{"compound": "niobium iridium boride NbIr2B2", "space_group": "C2/m", "method": "r2SCAN, with independent particles", "film's extinction coefficient k at 193 nm": 2.14, "film's refractive index n at 193 nm": 2.00, "thickness for an optical density of 3 at 193 nm [nm]": 49}
{"compound": "Zr3Ga5", "space_group": "Cmcm", "method": "r2SCAN, with independent particles", "film's extinction coefficient k at 193 nm": 2.89, "film's refractive index n at 193 nm": 1.57, "thickness for an optical density of 3 at 193 nm [nm]": 37}
{"compound": "tin tungsten oxide Sn3WO6", "space_group": "P2_1/m", "method": "r2SCAN with the gap of HSE06, with independent particles", "film's extinction coefficient k at 193 nm": 1.12, "film's refractive index n at 193 nm": 2.32}
{"compound": "ZrWMo intermetallic", "space_group": "Imma", "method": "r2SCAN, with independent particles", "film's extinction coefficient k at 193 nm": 2.99, "film's refractive index n at 193 nm": 1.44, "thickness for an optical density of 3 at 193 nm [nm]": 36}